crystal; symmetry; functional; remark; result; experiment
monoclinic hafnium tantalum vanadium carbide (Hf2Ta3VC4); No. 5; PET-MAD-S 1.6 (machine-learned potential); -; "Voigt–Reuss–Hill shear modulus 131.4 GPa; aggregate Young's modulus Y (VRH) 325.4 GPa; highest Γ-point phonon frequency of the simulation cell 721.2 cm-1; HfV2C2–HfTa2C2 mixing energy (Immm endmembers as reference) 17.13 meV/atom; νH 0.238; polycrystalline longitudinal elastic wave velocity vl 5.518 km/s"; -
tetragonal Au2ZnGeTe4; No. 82; DFT (PBEsol); -; "Voigt–Reuss–Hill shear modulus 18.61 GPa; aggregate Young's modulus Y (VRH) 50.15 GPa; elastic stiffness c11 71.31 GPa; elastic stiffness c12 47.84 GPa; elastic stiffness c13 47.02 GPa; elastic stiffness c33 67.73 GPa"; -
cubic PuAl3; -; PET-OMat-S (machine-learned potential); -; "Voigt–Reuss–Hill shear modulus 46.47 GPa; aggregate Young's modulus Y (VRH) 114.5 GPa; νH 0.233; polycrystalline longitudinal elastic wave velocity vl 4.366 km/s; speed of sound (shear waves, polycrystal) 2.577 km/s; θD from the mean sound velocity 317.0 K"; -
hexagonal FeGa2Al6 intermetallic; No. 189; PET-OMat-S (machine-learned potential); -; "Voigt–Reuss–Hill shear modulus 30.43 GPa; aggregate Young's modulus Y (VRH) 81.21 GPa; elastic stiffness c11 148.6 GPa; elastic stiffness c12 58.71 GPa; elastic stiffness c13 59.89 GPa; elastic stiffness c33 97.32 GPa"; -
orthorhombic ZrTiNi4 intermetallic; No. 65; EAM (force field); doubtful: it relaxed to a cell whose proportions differ from the given one's by over 8%; "Voigt–Reuss–Hill shear modulus 44.41 GPa; aggregate Young's modulus Y (VRH) 120.3 GPa; νH 0.354; polycrystalline longitudinal elastic wave velocity vl 5.036 km/s; speed of sound (shear waves, polycrystal) 2.393 km/s; θD from the mean sound velocity 337.9 K"; -
tetragonal AlTaNi2 intermetallic; No. 123; SevenNet-l3i5 (machine-learned potential); -; "Voigt–Reuss–Hill shear modulus 43.87 GPa; aggregate Young's modulus Y (VRH) 121.7 GPa; elastic stiffness c11 229.1 GPa; elastic stiffness c12 171.5 GPa; elastic stiffness c13 160.9 GPa; elastic stiffness c33 191.0 GPa"; -
YScCSe; P63mc; DFT (r2SCAN); -; "Voigt–Reuss–Hill shear modulus 75.55 GPa; aggregate Young's modulus Y (VRH) 185.1 GPa; elastic stiffness c11 205.2 GPa; elastic stiffness c12 70.26 GPa; elastic stiffness c13 55.68 GPa; elastic stiffness c33 234.9 GPa"; -
LaScNi2Sn2; P-3m1; MACE-MPA-0 (machine-learned potential); -; "Voigt–Reuss–Hill shear modulus 41.98 GPa; aggregate Young's modulus Y (VRH) 108.0 GPa; elastic stiffness c11 169.0 GPa; elastic stiffness c12 69.70 GPa; elastic stiffness c13 49.44 GPa; elastic stiffness c33 107.0 GPa"; -
Al3NiPt4; I4/mmm; EAM (force field); doubtful: it relaxed to a cell whose proportions differ from the given one's by over 8%; "Voigt–Reuss–Hill shear modulus 61.00 GPa; aggregate Young's modulus Y (VRH) 166.6 GPa; highest Γ-point phonon frequency of the simulation cell 329.8 cm-1; νH 0.365; polycrystalline longitudinal elastic wave velocity vl 4.671 km/s; speed of sound (shear waves, polycrystal) 2.152 km/s"; -
monoclinic K4HClBr2; No. 10; DFT (PBEsol); -; "Voigt–Reuss–Hill shear modulus 8.65 GPa; aggregate Young's modulus Y (VRH) 21.85 GPa; νH 0.263; polycrystalline longitudinal elastic wave velocity vl 3.383 km/s; speed of sound (shear waves, polycrystal) 1.918 km/s"; -
orthorhombic BaCa2Hg4 intermetallic; No. 71; SevenNet-l3i5 (machine-learned potential); -; "Voigt–Reuss–Hill shear modulus 10.90 GPa; aggregate Young's modulus Y (VRH) 29.01 GPa; νH 0.331; polycrystalline longitudinal elastic wave velocity vl 2.385 km/s; speed of sound (shear waves, polycrystal) 1.198 km/s; θD from the mean sound velocity 126.2 K"; -
tetragonal cadmium sulphide (CdS); No. 136; DFT (PBEsol); -; "Voigt–Reuss–Hill shear modulus 10.76 GPa; aggregate Young's modulus Y (VRH) 30.34 GPa; elastic stiffness c11 58.77 GPa; elastic stiffness c12 51.88 GPa; elastic stiffness c13 50.35 GPa; elastic stiffness c33 98.04 GPa"; "CdS (P63mc): shear modulus 15 GPa; CdS (hexagonal, P63mc): Young's modulus 42 GPa (polycrystal, 293 K)"
orthorhombic Cs4Au3Ag intermetallic; No. 25; MACE-MPA-0 (machine-learned potential); -; "Voigt–Reuss–Hill shear modulus 6.04 GPa; aggregate Young's modulus Y (VRH) 15.58 GPa; νH 0.290; polycrystalline longitudinal elastic wave velocity vl 1.869 km/s; speed of sound (shear waves, polycrystal) 1.016 km/s; θD from the mean sound velocity 95.84 K"; -
SiSe2; I-42d; DFT (PBEsol); -; "Voigt–Reuss–Hill shear modulus 15.30 GPa; aggregate Young's modulus Y (VRH) 37.50 GPa; elastic stiffness c11 45.47 GPa; elastic stiffness c12 -1.97 GPa; elastic stiffness c13 22.30 GPa"; -
tetragonal Sc3RuPt2 intermetallic; No. 123; PET-OMat-S (machine-learned potential); -; "Voigt–Reuss–Hill shear modulus 55.81 GPa; aggregate Young's modulus Y (VRH) 147.4 GPa; elastic stiffness c11 205.9 GPa; elastic stiffness c12 110.8 GPa; elastic stiffness c13 97.97 GPa; elastic stiffness c33 207.8 GPa"; -
tetragonal HfCoIn5 intermetallic; No. 123; PET-OMat-S (machine-learned potential); -; "Voigt–Reuss–Hill shear modulus 29.14 GPa; aggregate Young's modulus Y (VRH) 77.61 GPa; elastic stiffness c11 118.5 GPa; elastic stiffness c12 40.31 GPa; elastic stiffness c13 66.62 GPa; elastic stiffness c33 109.5 GPa"; -
tetragonal nickel zinc selenide (Ni5ZnSe); No. 123; DFT (PBEsol); -; "Voigt–Reuss–Hill shear modulus 69.35 GPa; aggregate Young's modulus Y (VRH) 184.6 GPa; elastic stiffness c11 249.0 GPa; elastic stiffness c12 141.5 GPa; elastic stiffness c13 159.5 GPa; elastic stiffness c33 221.8 GPa"; -
Pb2WO5; C2/c; DFT (r2SCAN); -; "Voigt–Reuss–Hill shear modulus 30.70 GPa; aggregate Young's modulus Y (VRH) 81.70 GPa; highest Γ-point phonon frequency of the simulation cell 873.3 cm-1; νH 0.331; polycrystalline longitudinal elastic wave velocity vl 3.595 km/s; speed of sound (shear waves, polycrystal) 1.808 km/s"; -
tetragonal cobalt ruthenium silicide (Co4RuSi5); No. 83; SevenNet-l3i5 (machine-learned potential); doubtful: it relaxed to a cell whose proportions differ from the given one's by over 8%; "Voigt–Reuss–Hill shear modulus 29.12 GPa; aggregate Young's modulus Y (VRH) 82.69 GPa; elastic stiffness c11 200.9 GPa; elastic stiffness c12 147.0 GPa; elastic stiffness c13 191.0 GPa; elastic stiffness c33 225.2 GPa"; -
orthorhombic Fe2CoNi intermetallic; No. 47; EAM (force field); -; "Voigt–Reuss–Hill shear modulus 46.18 GPa; aggregate Young's modulus Y (VRH) 124.9 GPa; νH 0.352; polycrystalline longitudinal elastic wave velocity vl 4.911 km/s; speed of sound (shear waves, polycrystal) 2.349 km/s; θD from the mean sound velocity 349.7 K"; -
triclinic lanthanum gadolinium aluminum telluride (LaGd2Al3Te6); No. 1; MACE-MPA-0 (machine-learned potential); -; "Voigt–Reuss–Hill shear modulus 27.65 GPa; aggregate Young's modulus Y (VRH) 69.10 GPa; highest Γ-point phonon frequency of the simulation cell 244.1 cm-1; LaAlTe2–GdAlTe2 mixing energy (Pm endmembers as reference) 4.156 meV/atom; νH 0.250; polycrystalline longitudinal elastic wave velocity vl 3.608 km/s"; -
tetragonal scandium rhodium tin germanide (Sc2Rh4SnGe); No. 129; hybrid DFT (HSE06); -; "Voigt–Reuss–Hill shear modulus 84.89 GPa; aggregate Young's modulus Y (VRH) 220.3 GPa; elastic stiffness c11 273.3 GPa; elastic stiffness c12 130.7 GPa; elastic stiffness c13 143.3 GPa; elastic stiffness c33 253.9 GPa"; -
KLiTeBr4Cl2; C2; DFT (PBEsol); -; "Voigt–Reuss–Hill shear modulus 5.04 GPa; aggregate Young's modulus Y (VRH) 13.35 GPa; νH 0.324; polycrystalline longitudinal elastic wave velocity vl 2.424 km/s; speed of sound (shear waves, polycrystal) 1.238 km/s"; -
monoclinic cesium potassium rubidium fluoride (CsKRb3F5); No. 8; PET-MAD-S 1.6+D3(BJ) (machine-learned potential); -; "Voigt–Reuss–Hill shear modulus 13.25 GPa; aggregate Young's modulus Y (VRH) 34.87 GPa; highest Γ-point phonon frequency of the simulation cell 247.9 cm-1; CsRb4F5–CsK4F5 mixing energy (C2/m endmembers as reference) 2.002 meV/atom; νH 0.316; polycrystalline longitudinal elastic wave velocity vl 3.538 km/s"; -